Calculated properties

C₉H₃Cl₃N₄O₅ (P2₁); r2SCAN+rVV10; d_NN(C–H): 1.08 Å; d_NN(O–N): 1.22 Å; d_NN(C–N): 1.29 Å; d_NN(C–O): 1.33 Å; distance between nearest carbon atoms: 1.38 Å; d_NN(C–Cl): 1.76 Å
C₁₅H₁₁BrO₃S (P1̄); r2SCAN+rVV10; C 2p orbital occupancy per atom: 2.8; occupied C 2p band center relative to the valence band maximum: -4.59 eV; H 1s orbital occupancy per atom: 0.7; occupied H 1s band center relative to the valence band maximum: -5.36 eV; O 2p orbital occupancy per atom: 4.6; occupied O 2p band center relative to the valence band maximum: -4.06 eV
non-crystalline Si₀.₆₆La₀.₂₄Sr₀.₁O₁.₇₈; r2SCAN+rVV10 (remark: a learned potential made the glass); gravimetric density: 3.670 g cm⁻³; elastic modulus: 69.055 GPa; average cation coordination number: 4.963; average bond distance: 2.045 Å; formation energy: -3.224 eV/atom
CaPd2Pt3 (P6/mmm); r²SCAN; plasma energy: 4.90 eV; square root of the mean-square Fermi velocity: 5.57 ×10⁵ m/s; bulk resistivity × electron mean free path: 12.3 ×10⁻¹⁶ Ω m²; min. plasma freq.: 4.72 eV; ω_p,max: 5.24 eV; resistivity scaling figure of merit ρλ for the best axis: 9.12 ×10⁻¹⁶ Ω m²
AuSn (Cmcm); r²SCAN; R(450 nm): 67 %; R(550 nm): 78 %; R(633 nm): 84 %; R(650 nm): 85 %
V2MoFe (P4/mmm); r²SCAN; electric field gradient V_zz at V: 0.96 ×10²¹ V/m²; electric field gradient asymmetry η at the vanadium nucleus: 0.55; magnitude of the V quadrupole coupling constant: 1.20 MHz; highest zero-field quadrupole resonance frequency of the V nuclei: 0.250 MHz; electric field gradient V_zz at Mo: -5.80 ×10²¹ V/m²; electric field gradient asymmetry η at the molybdenum nucleus: 0.00
Ca₃ZnO₄(111) surface (P4/mmm), outermost layer CaO, subsurface ZnO, from the bulk band edges; HSE06; conduction band minimum below the vacuum level: 0.85 eV
YbGeTe3 (P-31m); r2SCAN+rVV10; formation energy per atom: -0.74 eV/atom
Pd₄Co₃NiGe₄ (I4̄2m); SevenNet-l3i5 (machine-learned potential); transverse acoustic velocity v_T in polycrystalline form: 1.877 km/s; θ_D from the mean sound velocity: 262.6 K
Mg₄LaIr₂(100) surface (P4₂/mnm), d_slab = 8.4 Å; vdW-DF-C09 (remark: doubtful: it includes the strain energy of another functional's geometry); surface energy σ: 1.62 J/m²
PtPdNi₂Si₂ (P4mm); r²SCAN; electronic DOS in a window of about ±0.2 eV centered on the Fermi energy: 0.147 states/eV per atom; Drude plasma energy ħω_p averaged over directions: 3.650 eV; intraband plasma energy for polarisation parallel to the basal plane: 3.829 eV; ħω_p,c: 3.263 eV; ρ_0λ averaged over transport directions: 27.78 10⁻¹⁶ Ω m²; ab-plane ρ × λ: 25.15 10⁻¹⁶ Ω m²
cis-diamminedichloroplatinum; r2SCAN+rVV10; ΔE(VB1–VB2): 1.01 eV
Rb₃MgNp₃S₈ (C2/m); r2SCAN+rVV10; volume: 28.6 Å³/atom
ZrNi₂SiGe (I4mm), superlattice period 1 + 1; revTPSS (remark: doubtful: it includes the strain energy of another functional's geometry); formation energy per atom: -0.79 eV/atom
ordered Hf₀.₅Zr₀.₅O₂ (Pc), complex formed by hafnium-site aluminum and hafnium-site tungsten, ordered alloy structure; HSE06; metastable triple acceptor level (-2/-3) above E_v: 5.16 eV; metastable triple acceptor level (-2/-3) below E_c: 0.43 eV
NiB (010) [Cmcm]/BN (100) [F4̄3m] Schottky contact; r2SCAN+rVV10 with HSE06 band edges (remark: this method failed a lab check: a barrier's change between two metals on one substrate); Schottky barrier Φ_n: 4.26 eV; Schottky barrier Φ_p: 1.53 eV